Simulation summary

rhombohedral Co3GaMg2 (R-3m), (0001) biaxial strain, ε = -1% by PBEsol → DOS within ~0.2 eV of EF 0.857 states/eV per atom, near-EF spin polarization -49.08 %, largest single-site spin moment (m_max) 1.295 μ_B, elastic strain energy 2.162 meV per atom, mean in-plane stress σ∥ (positive = tensile) -2.814 GPa
Mg6AlBi (Amm2) by r2SCAN → average QTAIM atomic volume of Mg 11.3 Å3, average QTAIM atomic volume of Al 44.9 Å3, average QTAIM atomic volume of Bi 48.6 Å3
rhombohedral Cl18Ta6Y (R-3) by r2SCAN+rVV10 → Vzz at the Y nucleus -0.82 ×10²¹ V/m², EFG asymmetry (Y) 0.00, Vzz at the Ta nucleus -16.0 ×10²¹ V/m², EFG asymmetry (Ta) 0.01, modulus of the tantalum nuclear quadrupole coupling e²Qq/h 1223 MHz, highest ν_NQR(Ta) 262 MHz
triclinic C24H16Cl4Hg2N6 (P-1) by r2SCAN → Eg (r2SCAN, no SOC) 2.39 eV
monoclinic Ni3RhSi4 (Pm) by r2SCAN → ħω_p (intraband, unscreened) 4.28 eV, smallest eigenvalue of the unscreened plasma frequency tensor 2.99 eV, lowest-energy plasmon 20.77 eV, absorptance averaged over the solar spectrum in the opaque limit 49 %, T_lum (film thickness 10 nm) 24 %, hyperbolic bandwidth 0.00 eV
LaTi(PO4)2 (C2) by r2SCAN+U → convex hull distance ΔE_hull 25 meV per atom, calculated density 4.04 g/cm^3
chalcopyrite N2NaP by r2SCAN → in-plane (ab) hole effective mass 2.2 m_0, mh* (∥ c) 1.8 m_0
cubic CuInNiPt (F-43m) by r2SCAN → average Ni Bader charge 0.02 e, average Pt Bader charge -0.85 e, average Cu Bader charge 0.14 e, average In Bader charge 0.69 e